Simulation summary

DFT (r2SCAN) predicts that Ga2ZnMgSc4 (R-3m, no. 166) has a cell volume V (hexagonal axes) of 463.4 Å³ and a number of formula units Z of 3. DFT (LDA) gives LuYLa2O4Te2 (Amm2, no. 38) a cell volume of 386.5 Å³ and a number of formula units Z of 2. hybrid DFT (HSE06) gives IrV2C (R3m, no. 160) a unit-cell volume (hexagonal axes, 12 atoms) of 133.8 Å³. DFT (r2SCAN) gives Sc2MoB6 (P6/mmm) a volume of the conventional unit cell of 83.97 Å³ and a number of atoms in the cell of 9. PBE+D3(BJ) gives Sn5CuO6 (Pm) a cell volume V of 206.3 Å³ and a number of formula units Z of 1. r2SCAN+SOC gives AgPtIn2 (P4/mmm, no. 123) a volume of the conventional unit cell (4 atoms) of 75.42 Å³. DFT (LDA) gives PtSrAs (P63/mmc, no. 194) a volume of the unit cell (Z = 2) of 134.9 Å³. PET-OMat-S (machine-learned potential) predicts that YMg2B6 (Cmmm, no. 65) has a unit cell volume of 189.4 Å³ and a number of atoms in the cell of 18. PET-OMat-S (machine-learned potential) gives AgCu2Co7 (Amm2, no. 38) a unit cell volume of 235.9 Å³ and a number of formula units Z of 2. revTPSS gives InMg (P4/mmm, no. 123) a volume of the unit cell (Z = 1) of 44.82 Å³. MACE-MPA-0 (machine-learned potential) gives sillimanite (Al2SiO5) a conventional cell volume of 343.5 Å³, a number of atoms in the cell of 32 and a volume per atom of 10.74 Å³. DFT (r2SCAN) predicts that Ag2Ir4Sc5Na (P4/nmm, no. 129) has a unit cell volume (Z = 2) of 437.0 Å³ and a volume per atom of 18.21 Å³. DFT (r2SCAN) predicts that In2AgTe3I (Cm, no. 8) has a conventional cell volume of 524.6 Å³, a number of atoms in the cell of 14 and a volume per atom of 37.47 Å³. DFT-PBE gives W2TeCrO12 (Pm) a unit cell volume (Z = 1) of 219.6 Å³. AM05 gives BaSrLa2I10 (C2) a unit cell volume of 1095 Å³, a number of formula units Z of 2 and a volume per atom of 39.10 Å³. DFT (r2SCAN) gives ScCu2O4 (I41/a, no. 88) a unit cell volume (Z = 4) of 276.6 Å³ and a volume per atom of 9.880 Å³. r2SCAN+D4 gives PCl5 (R3m, no. 160) a unit cell volume (hexagonal axes) of 526.3 Å³ and a number of atoms in the cell of 18. PBE+D3(BJ) gives 3C-SiC a volume of the unit cell of 82.00 Å³ and a number of atoms in the cell of 8. DFT-PBEsol gives FeGaO3 (R-3, no. 148) a unit cell volume (hexagonal axes) of 296.7 Å³ and a number of formula units Z of 6. DFT (LDA) gives AgAlSnTe4 (I-4) a volume of the conventional unit cell of 440.8 Å³ and a number of formula units Z of 2. Stillinger-Weber (force field) gives Cd4Se3Te (R3m, no. 160) a cell volume V (hexagonal axes) of 700.0 Å³ and a number of formula units Z of 3. r2SCAN+U gives ZnCrO(AsO4) (Pnma) a volume of the unit cell (32 atoms) of 382.7 Å³. DFT-PBEsol gives PbZn2 (Fm-3m, no. 225) a unit cell volume (12 atoms) of 277.0 Å³. PET-OMAD-S (machine-learned potential) gives Ti6ZrHfGe4 (Amm2, no. 38) a unit cell volume of 399.7 Å³ and a number of formula units Z of 2. DFT (r2SCAN) gives K4Mo5O15(SeO3)2·2H2O (C2, no. 5) a unit cell volume of 2209 Å³, a number of atoms in the cell of 152 and a volume per atom of 14.53 Å³. DFT-PBEsol gives Al3Ga2Sc3N8 (Pm, no. 6) a cell volume V of 191.0 Å³ and a number of atoms in the cell of 16. DFT (r2SCAN) predicts that Yb2Mn12P7 (P-6) has a unit cell volume (Z = 1) of 296.5 Å³. DFT (r2SCAN) gives Zr6ON2 (P42/mnm, no. 136) a unit cell volume (18 atoms) of 289.4 Å³. PBE+U predicts that La3FeSnO8 (Cmcm) has a unit cell volume (Z = 4) of 801.3 Å³ and a volume per atom of 15.41 Å³. DFT-PBE gives WZnO4 (P6422, no. 181) a cell volume V of 388.4 Å³ and a number of formula units Z of 3. r2SCAN+rVV10 predicts that B5H9 (I4mm) has a cell volume V (Z = 2) of 255.1 Å³ and a volume per atom of 9.110 Å³. DFT (LDA) predicts that Ta2Ag (P-3m1) has a conventional cell volume of 51.07 Å³ and a number of atoms in the cell of 3.